Calculated properties

| formula | space group | system | functional | remark | result |
|---|---|---|---|---|---|
| Ca2CdCuO4 | No. 65 | - | PBEsol+DMFT | - | electronic specific-heat coefficient γ 1.784 mJ/(mol K²) |
| NbRuRhPd | Pmmm | - | r²SCAN | - | E_above_hull 53 meV atom⁻¹; energy of cohesion 5.92 eV atom⁻¹; density of states at the Fermi energy 0.67 per eV per atom; unenhanced Sommerfeld coefficient γ 6.28 mJ/(mol K²); crystallographic density Dx 11.41 g/cm^3 |
| CaAg5 | No. 191 | - | r²SCAN | - | E_above_hull 9 meV atom⁻¹; energy of cohesion 2.89 eV atom⁻¹; density of states at the Fermi energy 0.35 per eV per atom; unenhanced Sommerfeld coefficient γ 4.92 mJ/(mol K²); crystallographic density Dx 7.72 g/cm^3 |
| amorphous As23Ag21Ge9Se47 | - | - | r²SCAN+rVV10 | a learned potential made the glass | vibrational contribution to the entropy at 300 K 5.18 k_B per atom; vibrational zero-point energy 24.2 meV atom⁻¹ |
| Ti2PdPtCu2Ga2 | No. 115 | - | r²SCAN | - | E_above_hull 39 meV atom⁻¹; energy of cohesion 4.63 eV atom⁻¹; density of states at the Fermi energy 0.40 per eV per atom; unenhanced Sommerfeld coefficient γ 7.60 mJ/(mol K²); crystallographic density Dx 9.68 g/cm^3; formation energy per atom including spin-orbit coupling -0.551 eV atom⁻¹ |
| Mg2ZrAu | P3 | - | PET-OMat, harmonic, on a structure that the potential relaxed and DFT didn't | - | first phononic band gap edge ratio from a machine-learned interatomic potential (upper/lower, 1 when there is no gap) 1; zero-point energy from a machine-learned potential 27.9 meV atom⁻¹; MLIP vibrational entropy S_vib at 298 K 150.0 J/(mol K) |
| MnNi15Sb4 | No. 123 | - | r²SCAN | - | E_above_hull 31 meV atom⁻¹; energy of cohesion 4.27 eV atom⁻¹; density of states at the Fermi energy 0.69 per eV per atom; unenhanced Sommerfeld coefficient γ 32.4 mJ/(mol K²); crystallographic density Dx 9.59 g/cm^3; formation energy per atom including spin-orbit coupling -0.109 eV atom⁻¹ |
| ZrMo4 | I4/m | - | r²SCAN | - | E_above_hull 72 meV atom⁻¹; energy of cohesion 5.65 eV atom⁻¹; density of states at the Fermi energy 0.53 per eV per atom; unenhanced Sommerfeld coefficient γ 6.25 mJ/(mol K²); crystallographic density Dx 9.46 g/cm^3 |
| ZrMnAl | Amm2 | - | r²SCAN | - | energy of cohesion 4.59 eV atom⁻¹; density of states at the Fermi energy 0.56 per eV per atom; unenhanced Sommerfeld coefficient γ 3.99 mJ/(mol K²); crystallographic density Dx 5.55 g/cm^3 |
| LuVGe | I4/mmm | double counting: fixed, bands: pbesol, kelvin: 600 | PBEsol+DMFT at 600 K with a fixed double counting | - | DMFT magnetic-ion character of the band-edge states (lesser of the two edge values, 0 if there is no gap or a broad band defines it) 0.00 %; electronic heat capacity coefficient by DMFT 19.5 mJ/(mol K²) |
| BaTi2Nb2O6 | P4/mmm | - | r²SCAN+U | - | E_above_hull 41 meV atom⁻¹; density of states at the Fermi energy 0.16 per eV per atom; unenhanced Sommerfeld coefficient γ 4.1 mJ/(mol K²); crystallographic density Dx 6.18 g/cm^3 |
| Cs2Cu2VTe4 | No. 21 | - | r²SCAN+rVV10 | - | E_above_hull 0.0 meV atom⁻¹; energy of cohesion 3.45 eV atom⁻¹; density of states at the Fermi energy 0.27 per eV per atom; unenhanced Sommerfeld coefficient γ 5.76 mJ/(mol K²); crystallographic density Dx 5.56 g/cm^3; formation energy per atom including spin-orbit coupling -0.688 eV atom⁻¹ |